HSE06 hybrid DFT run on Ag₂InGaO₄ in P2/m finished: unit cell volume = 107.0 Å³, number of formula units Z = 1, volume per atom = 13.38 Å³
r2SCAN meta-GGA run on TiCoPtAl in F-43m finished: unit cell volume (16 atoms) = 223.4 Å³
r2SCAN meta-GGA run on SrAgBi in P63/mmc finished: unit cell volume = 181.8 Å³, number of formula units Z = 2, volume per atom = 30.30 Å³
DFT (PBE) run on ScRh₃B₂ in P6/mmm finished: unit cell volume = 76.44 Å³, number of atoms in the cell = 6
r2SCAN meta-GGA run on Fe13Sn2 in P-1 finished: unit cell volume (15 atoms) = 193.0 Å³, volume per atom = 12.87 Å³
SevenNet-l3i5 (machine-learned potential) run on ZrSnS₄ in Pc finished: unit cell volume = 254.4 Å³, number of atoms in the cell = 12, volume per atom = 21.20 Å³
DFT (PBEsol) run on Ti3RhPt2 in P4/mmm finished: unit cell volume = 88.84 Å³, number of formula units Z = 1, volume per atom = 14.81 Å³
LAK run on SnSi₃CGe₃ in Pmm2 finished: unit cell volume (8 atoms) = 162.3 Å³
DFT (PBEsol) run on K₃CuS₂ in I4₁/amd finished: unit cell volume = 1344 Å³, number of atoms in the cell = 48
DFT (PBEsol) run on KLuO₂ in R3m finished: unit cell volume (hexagonal axes) = 182.1 Å³, number of atoms in the cell = 12
rev-vdW-DF2 run on AlP in P6₃/mmc finished: unit cell volume = 100.3 Å³, number of formula units Z = 2
MACE-MPA-0 (machine-learned potential) run on ScYN₂ in I4₁/amd finished: unit cell volume = 211.6 Å³, number of formula units Z = 4, volume per atom = 13.22 Å³
DFT (PBEsol) run on Y₃O₄At in P4/mmm finished: unit cell volume (Z = 1) = 142.7 Å³
BEEF-vdW run on Nb3Ir in Pm-3n finished: unit cell volume (8 atoms) = 138.2 Å³
DFT (PBE) run on RbHoSe2 in R-3m finished: unit cell volume (hexagonal axes, 12 atoms) = 369.8 Å³
HSE06 hybrid DFT run on Ca₂CoNi₂ in C2/m (remark: not the ground state) finished: unit cell volume = 189.6 Å³, number of atoms in the cell = 10
DFT (PBEsol) run on SrPt₃Cu₂ in P6/mmm finished: unit cell volume (6 atoms) = 102.5 Å³, volume per atom = 17.08 Å³
r2SCAN meta-GGA run on Ti₂Ag₃ in I4/mmm finished: unit cell volume = 172.0 Å³, number of atoms in the cell = 10, volume per atom = 17.20 Å³
PET-OMat-S (machine-learned potential) run on Zn₆S₃SeTe₂ in P3m1 finished: unit cell volume (12 atoms) = 285.7 Å³, volume per atom = 23.80 Å³
EAM (force field) run on FePtNi₆ in Cmcm finished: unit cell volume (32 atoms) = 356.0 Å³, volume per atom = 11.13 Å³
DFT-LDA run on CuPt-ordered GaAlAs₂ in R3m finished: unit cell volume (hexagonal axes) = 267.3 Å³, number of formula units Z = 3
MACE-MPA-0+D3(BJ) (machine-learned potential) run on ordered MoS₁.₇₅Se₀.₂₅ in P3m1 finished: unit cell volume = 216.4 Å³, number of atoms in the cell = 12
r2SCAN meta-GGA run on MnPd₅ in Amm2 finished: unit cell volume = 179.3 Å³, number of atoms in the cell = 12, volume per atom = 14.94 Å³
r2SCAN meta-GGA run on Ca₆La₂O₉ in P-31m finished: unit cell volume = 264.4 Å³, number of formula units Z = 1